{"compound": "AgCu2In", "space_group": "F-43m", "method": "PET-OMat-S (machine-learned potential)", "unit cell volume [Å³]": 254.9, "number of formula units Z": 4}
{"compound": "Sc4CS3", "space_group": "C2/m", "method": "r2SCAN", "unit cell volume (16 atoms) [Å³]": 264.8}
{"compound": "CuFeS2", "space_group": "I-42d", "method": "PBEsol", "unit cell volume (Z = 4) [Å³]": 269.8}
{"compound": "NaInO2", "space_group": "R-3m", "method": "PBE", "unit cell volume (hexagonal axes, 12 atoms) [Å³]": 189.7}
{"compound": "VO2", "space_group": "P-1", "method": "MACE-MPA-0 (machine-learned potential)", "unit cell volume (Z = 4) [Å³]": 149.8}
{"compound": "InSnGaTe3", "space_group": "Fmm2", "method": "LDA", "unit cell volume (Z = 4) [Å³]": 670.7}
{"compound": "CaAu2Al", "space_group": "R-3m", "method": "r2SCAN", "unit cell volume (hexagonal axes) [Å³]": 259.6, "number of formula units Z": 3}
{"compound": "ZrS3", "space_group": "P2_1/m", "method": "r2SCAN+D3(BJ)", "unit cell volume (Z = 2) [Å³]": 166.5, "volume per atom [Å³]": 20.81}